Calculated properties

According to r2SCAN, orthorhombic Nb4As3 (Cmcm, #63) (remark: metallic, and in good metals electrons carry most of the heat) has a longitudinal wave velocity of 5.94 km/s, a v_t of 3.23 km/s, a mean acoustic wave velocity of 3.61 km/s, a Debye temp. of 414 K and a minimal lattice thermal conductivity (k_min) of 1.0 W/(m K).
At the r²SCAN+rVV10 level, tetragonal Pd5SbSe2 (I4/mmm, #139) (remark: metallic, and in good metals electrons carry most of the heat) shows a longitudinal wave velocity of 2.80 km/s, a v_t of 1.39 km/s, a mean acoustic wave velocity of 1.56 km/s, a Debye temp. of 176 K and a minimal lattice thermal conductivity (k_min) of 0.45 W/(m K).